At the DFT (r2SCAN) level, BiRhLi (F-43m) shows a mass per unit volume of 8.79 g/cc, a cohesive energy per atom of 3.35 eV atom⁻¹ and a N(E_F) of 0.61 per eV per atom.